First-principles data

We ran DFT (r2SCAN) on BaIr2B2 (I4/mmm) and found that its mean Ba on-site force constant is 67 N/m, its mean Ir on-site force constant is 308 N/m and its mean B on-site force constant is 180 N/m.
We ran DD-RSH-CAM on CaSbS3 (R-3) and found that its theoretical E$_{g}$ is 2.96 eV.
We ran DFT (r2SCAN) on Zr$_{3}$AlC (#63) and found that its electron-phonon coupling strength is 0.41, its relative contribution of the three lowest phonon branches to λ is 23 %, its superconducting T$_{c}$ is 0.50 K, its superconducting critical temperature T$_{c}$ (anisotropic calculation) is 0.56 K, its McMillan T$_{c}$ is 0.57 K and its Allen–Dynes T$_{c}$ is 0.58 K.
When Pb$_{4}$HgBr$_{8}$ (#12) is calculated with r2SCAN+rVV10, the occupied Br 4p band centre relative to the VBM is -2.53 eV.
When Fr$_{2}$LiLuI$_{6}$ (#225) is calculated with hybrid DFT (HSE06), the theoretical E$_{g}$ is 4.29 eV.
We ran hybrid DFT (HSE06) on a neutral Y vacancy (13-fold site) in Y8CTe4Se3 (R-3m) (32-atom cell, from the pure elements) (remark: doubtful: it includes the strain energy of another functional's geometry) and found that its formation energy is 1.71 eV.
When the (11$\bar{2}$0) BaNiGe$_{2}$ surface (#166) (14.2 Å slab) is calculated with DFT (r2SCAN) (remark: doubtful), the density of states within about 0.2 eV of the Fermi energy is 0.599 states/eV per atom.
We ran DFT (r2SCAN) on calcium orthosilicate (#15) and found that its energy above the ground-state hull is 57 meV/atom, its cohesion energy is 6.16 eV atom⁻¹ and its mass density is 3.15 g/cm^3. Measurements on Ca2SiO4 (II, orthorhombic) find a density of 3.28 g/cm³ (298 K).
When Pd$_{2}$SnSb (#51) is calculated with DFT (r2SCAN), the 4d orbital population per Pd atom (occupied states) is 9.3, the normalized first moment of the occupied Pd 4d projected density of states about E$_{F}$ is -3.59 eV, the 5s orbital population per Sn atom (occupied states) is 1.5, the normalized first moment of the occupied Sn 5s projected density of states about E$_{F}$ is -7.48 eV, the 5p orbital population per Sn atom (occupied states) is 2.5 and the normalized first moment of the occupied Sn 5p projected density of states about E$_{F}$ is -3.24 eV.
When Mg$_{4}$VO$_{5}$ (#166) (temperature: 300) is calculated with Boltzmann equation in r2SCAN+U (remark: without scattering by spins), the average lattice thermal conductivity at 300 K (r2SCAN+U) is 26.3 W/m·K, the lattice thermal conductivity along the least conductive direction at 300 K (BTE, r2SCAN+U) is 17.84 W/m·K and the ratio of maximum to minimum directional lattice thermal conductivity at 300 K from the Boltzmann transport equation with r2SCAN+U is 1.71.
When MnCo2In (Fm-3m) is calculated with DFT (r2SCAN), the enthalpy of formation is 0.00 eV atom⁻¹.
We ran RS-DDH on CaSiP$_{2}$O$_{8}$ (#15) (uniaxially strained by -3.6% along [001]) and found that its theoretical minimum direct energy gap is 9.628 eV.
We ran PET-OMat-S (machine-learned potential) on CdHgZn$_{4}$Se$_{2}$Te$_{4}$ (#21) (SL with (m, n) = (2, 2)) and found that its enthalpy of formation is -0.33 eV atom⁻¹.
We ran r2SCAN + SOC on holes in epsilon-InSe (P-6m2) (remark: The undoped crystal's own electrons and holes change the coefficient by 10 μV/K or more up to 10¹⁸ per cm³ at 900 K, and the second set's often at heavier doping and lower temperature too. Those values hang on the gap, and on giving electrons and holes the same relaxation time. r2SCAN usually makes a gap too narrow. HSE06 gives these bands a gap of 1.13 eV) and found that its S at carrier concentration 1e+18 cm⁻³ and T = 900 K is 514 μV/K, its S at carrier concentration 1e+19 cm⁻³ and T = 900 K is 363 μV/K and its S at carrier concentration 1e+20 cm⁻³ and T = 900 K is 174 μV/K.
We ran r2SCAN, against HSE06's band edges on W on V's site in GaVO4 (I-4) and found that its donor level below the CBM is 1.13 eV and its min(E$_{T}$ − E$_{V}$, E$_{C}$ − E$_{T}$) for the deepest defect level is 1.13 eV.
We ran r2SCAN, with independent particles on Hf4GaN2 (Cmcm) and found that its 365 nm k value of the film is 2.39 and its index of refraction of the film at 365 nm is 2.51.